Simulation summary

Calculations on Zn12Au6Mn (R-3, No. 148) with DFT (r2SCAN) yield a volume of the unit cell (hexagonal axes) of 889.8 Å³ and a number of formula units Z of 3.